WFeCo₄Ga₂ in No. 141 / r2SCAN meta-GGA / cell volume V: 385.6 Å³ / number of atoms in the cell: 32 / volume per atom: 12.05 Å³
MnGe3S8F48 in C2/m / r²SCAN+rVV10 / unit cell volume (Z = 2): 1662 Å³ / volume per atom: 13.85 Å³